First-principles data

Within r2SCAN+rVV10 with HSE06 band edges, K on Zr's site in CsKZrS3 (C2/c) (in the growth that favours it most) (remark: further charges may be stable) is found to have a formation energy with Fermi level in mid gap of 1.07 eV.